Simulation summary

We ran r2SCAN+rVV10 on La4FeBi2 (I4/mmm) and found that its nearest neighbours (La–Fe) is 2.48 Å and its nearest neighbours (La–Bi) is 3.36 Å.
We ran r2SCAN on SrCdBiH (No. 129) and found that its nearest neighbours (Sr–H) is 2.57 Å and its nearest neighbours (Cd–Bi) is 3.00 Å.
When Mg9InBi2 (No. 123) is calculated with r2SCAN, the nearest neighbours (Mg–In) is 3.11 Å, the nearest neighbours (Mg–Mg) is 3.11 Å and the nearest neighbours (Mg–Bi) is 3.20 Å.
When MgAg4Sn (No. 65) is calculated with r2SCAN, the nearest neighbours (Ag–Ag) is 2.87 Å, the nearest neighbours (Mg–Ag) is 2.92 Å and the nearest neighbours (Ag–Sn) is 2.94 Å.
We ran r2SCAN+rVV10 on C9H18S2Te (No. 4) and found that its nearest neighbours (C–H) is 1.09 Å, its nearest neighbours (C–S) is 1.81 Å and its nearest neighbours (C–Te) is 2.17 Å.
We ran r2SCAN on La3IrO7 (Cmcm) and found that its nearest neighbours (Ir–O) is 1.97 Å and its nearest neighbours (La–O) is 2.32 Å.
We ran r2SCAN+rVV10 on ordered K0.5Na0.5LaBr4 (No. 10) and found that its nearest neighbours (La–Br) is 2.88 Å, its nearest neighbours (Na–Br) is 2.91 Å and its nearest neighbours (K–Br) is 3.17 Å.
We ran r2SCAN on Sc3Pd2Ag4 (C2/c) and found that its nearest neighbours (Sc–Pd) is 2.70 Å and its nearest neighbours (Pd–Ag) is 2.82 Å.